Calculated properties

YAuIn5 (space group P4/mmm) by PET-OMAD-S (machine-learned potential) → lowest ω_opt(Γ) (< 0 if imaginary) 51.77 1/cm
TiPt4Al (space group Cmmm), +2% biaxial strain in the (001) plane by PBEsol → lowest ω_opt(Γ) (< 0 if imaginary) 54.98 1/cm
Ti2TaNbC4 (space group P2/m) by PBEsol → lowest ω_opt(Γ) (< 0 if imaginary) 166.0 1/cm, EPC constant λ 0.497, electronic mean free path ℓ at room temperature 6.615 nm
Al3P2As (space group I-4m2), +1% biaxial strain in the (001) plane by r2SCAN → lowest ω_opt(Γ) (< 0 if imaginary) 118.6 1/cm, orientation-averaged phonon thermal conductivity at room temperature 54.08 W/mK, lattice contribution to the thermal conductivity normal to the c axis at room temperature 62.45 W/mK, direction-averaged lattice contribution to the thermal conductivity at room temperature with every element isotopically pure 54.08 W/mK
Ba3SrTa2O9 (space group P-3m1), +2.4% biaxial strain in the (10-10) plane by PBEsol → lowest ω_opt(Γ) (< 0 if imaginary) -104.4 1/cm
MgGa2Si2 (space group I4/mmm) by MACE-MPA-0 (machine-learned potential) → lowest ω_opt(Γ) (< 0 if imaginary) -77.26 1/cm
NiAs-type ScTe (space group P63/mmc), +2% uniaxial strain along [1-100], other dimensions held by PET-MAD-S 1.6 (machine-learned potential) → lowest ω_opt(Γ) (< 0 if imaginary) 115.2 1/cm
NiPtAl2 (space group P4/mmm), -1.6% uniaxial strain along [001] by PBEsol → lowest ω_opt(Γ) (< 0 if imaginary) 113.9 1/cm
MgZnHfTiN4 (space group P2/m), -1.2% biaxial strain in the (001) plane by r2SCAN → lowest ω_opt(Γ) (< 0 if imaginary) -186.5 1/cm
Zn2Cd3SSe4 (space group Imm2), -0.75% biaxial strain in the (001) plane by r2SCAN → lowest ω_opt(Γ) (< 0 if imaginary) 36.26 1/cm
Li3AgAl4O8 (space group R-3m) by PBEsol → lowest ω_opt(Γ) (< 0 if imaginary) -106.3 1/cm, relative permittivity εr (electronic contribution, averaged over directions) 3.552, long-wavelength refractive index n∞ averaged over polarisation directions 1.885, optical anisotropy Δn (ne − no) 0.006
WAlO4 (space group Cmmm), +2.4% biaxial strain in the (010) plane by r2SCAN (remark: doubtful) → lowest ω_opt(Γ) (< 0 if imaginary) 118.2 1/cm
CsSn4Bi3 (space group P4/mmm) by HSE03 → lowest ω_opt(Γ) (< 0 if imaginary) 25.18 1/cm
Cd2SSe (space group I4_1/amd), +1.5% biaxial strain in the (001) plane by r2SCAN → lowest ω_opt(Γ) (< 0 if imaginary) 39.15 1/cm
ThNBr (space group P4/nmm), -1% biaxial strain in the (001) plane by LDA (remark: doubtful: it relaxed to a cell whose proportions differ from the given one's by over 8%) → lowest ω_opt(Γ) (< 0 if imaginary) 87.44 1/cm
InSbSSe2 (space group P3m1), +4.5% shear strain between [11-20] and [1-100] by r2SCAN+D3(BJ) → lowest ω_opt(Γ) (< 0 if imaginary) 35.20 1/cm
Ti2S2SeTe (space group P3m1) by r2SCAN+rVV10 → lowest ω_opt(Γ) (< 0 if imaginary) 31.80 1/cm
Ni3Al2Sn (space group P-3m1) by HSE06 → lowest ω_opt(Γ) (< 0 if imaginary) 96.03 1/cm
Li2Nb2Se3S (space group P3m1), +3% uniaxial strain along [11-20] by PBEsol → lowest ω_opt(Γ) (< 0 if imaginary) 48.03 1/cm
PdPtSn2S8 (space group P-1) by r2SCAN+D3(BJ) → lowest ω_opt(Γ) (< 0 if imaginary) 78.49 1/cm
Bi2Sb2SSeTe4 (space group Cm) by MACE-MPA-0+D3(BJ) (machine-learned potential) → lowest ω_opt(Γ) (< 0 if imaginary) 41.71 1/cm
PbSiO3 (space group Pm-3m), -4.5% biaxial strain in the (001) plane by r2SCAN → lowest ω_opt(Γ) (< 0 if imaginary) -349.5 1/cm, relative permittivity εr (electronic contribution, averaged over directions) 5.516, long-wavelength refractive index n∞ averaged over polarisation directions 2.349; vs measured: unstrained PbSiO3 (monoclinic): refractive index = 1.961 (at 589 nm, single value)
rock-salt InSe (space group Fm-3m), +2.25% biaxial strain in the (001) plane, other dimensions held by PET-OMAD-S (machine-learned potential) → lowest ω_opt(Γ) (< 0 if imaginary) 73.51 1/cm
layered LiCrO2 (space group R-3m), -1.6% uniaxial strain along [0001] by PBEsol (remark: not the ground state) → lowest ω_opt(Γ) (< 0 if imaginary) 245.0 1/cm